Calculated properties

At the r2SCAN+U level, CaV₄O₁₀ (Pmm2) shows a lattice vibrational entropy at 100 K of 68 J/(mol K), a lattice vibrational entropy at 200 K of 177 J/(mol K), a lattice vibrational entropy at 298 K of 274 J/(mol K), a lattice vibrational entropy at 600 K of 489 J/(mol K) and a lattice vibrational entropy at 1000 K of 669 J/(mol K).